DFT results

## monoclinic LuO6Rh3 (C2/m, no. 12)
DFT-r2SCAN results
total magnetic moment per formula unit: 0.00 μB

## orthorhombic In3N2Sr2 (Immm, no. 71)
DFT-r2SCAN results
total magnetic moment per formula unit: 0.00 μB

## half-Heusler YPdSb (F-43m)
r²SCAN+rVV10 results
total magnetic moment per formula unit: 0.00 μB

## C15 ZrZn2 (Fd-3m)
r²SCAN+D4 results
total magnetic moment per formula unit: 1.10 μB

## trigonal Al4LaSi3 (P-3m1, no. 164)
DFT-r2SCAN results
total magnetic moment per formula unit: 0.00 μB

## cubic Ni3O4 (Fd-3m, no. 227)
r²SCAN+U results
total magnetic moment per formula unit: 0.00 μB

## triclinic Cl3CoCuI (P1, no. 1)
optB88-vdW results
remark: another spin order may be lower
total magnetic moment per formula unit: 3.94 μB

## VZr2CN2 (Immm)
revPBE results
remark: another spin order may be lower
total magnetic moment per formula unit: 1.01 μB

## orthorhombic BaO8Tl4V2 (Cmc21, no. 36)
r²SCAN+rVV10 results
total magnetic moment per formula unit: 0.00 μB

## monoclinic BiLaO5Re (C2/m, no. 12)
DFT-r2SCAN results
total magnetic moment per formula unit: 0.00 μB

## orthorhombic CFe2GeSc (Cmcm, no. 63)
DFT-HSE06 results
remark: other calculations of this phase find no net moment
total magnetic moment per formula unit: 5.30 μB

## Ti9GeO20 (C2/m)
DFT-r2SCAN results
total magnetic moment per formula unit: 0.00 μB

## Ba4Cu (R-3m)
optB86b-vdW results
total magnetic moment per formula unit: 0.00 μB

## orthorhombic Ga3Mg2Mn (Cmcm, no. 63)
DFT-r2SCAN results
total magnetic moment per formula unit: 0.00 μB

## orthorhombic Ni3Si2 (Cmcm, no. 63)
DFT-r2SCAN results
total magnetic moment per formula unit: 0.00 μB

## trigonal GaTe3W (P3, no. 143)
r²SCAN+D4 results
total magnetic moment per formula unit: 0.00 μB

## monoclinic Ag2S5 (C2, no. 5)
r²SCAN+rVV10 results
total magnetic moment per formula unit: 0.00 μB

## rhombohedral F6TlW (R-3, no. 148)
r²SCAN+rVV10 results
total magnetic moment per formula unit: 1.00 μB

## orthorhombic Be2MgTe3 (Imm2, no. 44)
r²SCAN+rVV10 results
total magnetic moment per formula unit: 0.00 μB

## FeCoAl2 (P4/mmm)
DFT-r2SCAN results
total magnetic moment per formula unit: 0.00 μB

## orthorhombic IrNi14Sn (Amm2, no. 38)
DFT-r2SCAN results
total magnetic moment per formula unit: 9.84 μB

## Ti4Mo2IrCu (P4/mmm)
DFT-r2SCAN results
total magnetic moment per formula unit: 0.00 μB

## Au10CoNi (I4/mmm)
DFT-PBEsol results
remark: not the ground state
total magnetic moment per formula unit: 2.04 μB

## tetragonal GeSe4Zn2 (I-42m, no. 121)
DFT-r2SCAN results
total magnetic moment per formula unit: 0.00 μB